r²SCAN run on Ca3Al2As4 (C2/c) finished: conventional cell volume (36 atoms) = 870.8 Å³
r²SCAN run on beta-pentalithium aluminate finished: volume of the unit cell = 184.0 Å³, number of atoms in the cell = 20
PET-OMat-S (machine-learned potential) run on AlTi2Zr3 (P4/mmm) finished: volume of the unit cell = 120.4 Å³, number of formula units Z = 1, volume per atom = 20.06 Å³
PET-OMat-S (machine-learned potential) run on ruthenium finished: unit cell volume = 27.54 Å³, number of atoms in the cell = 2, volume per atom = 13.77 Å³
PET-MAD-S 1.6 (machine-learned potential) run on Au2Zn (C2/m) finished: volume of the conventional unit cell (Z = 2) = 98.48 Å³
GGA-PBE run on SnGeS2 (Cm) finished: cell volume = 185.0 Å³, number of atoms in the cell = 8
r²SCAN run on Cd2Cs10O7 (P-1) finished: unit cell volume (Z = 1) = 561.6 Å³, volume per atom = 29.56 Å³
r²SCAN run on KYPd6Se8 (Pm-3) finished: unit cell volume = 346.2 Å³, number of formula units Z = 1